Calculated properties

compound  space group  method  result
Pd(BF4)2  C2/m  DFT-HSE06  calculated band gap 4.23 eV
SbP$_{4}$O$_{12}$  C2/c  DFT-r2SCAN  electron density of states mass 8.7 m_e; effective density of conduction states at 300 K 6.4e+20 per cm³; distance to the next conduction band of its spin 0.00 eV; hole mass 30 m_e; hole density of states mass 17 m_e; effective density of valence states at 300 K 1.8e+21 per cm³